Crystal, Space group, Functional, Result
BaPt2Ga4, Immm, PBEsol + SOC, resistivity ρ at 300 K 19.0 μΩ cm
ScFeP, Pnma, DFT (r2SCAN), minimum Fe–P interatomic distance 2.41 angstrom; minimum Sc–P interatomic distance 2.65 angstrom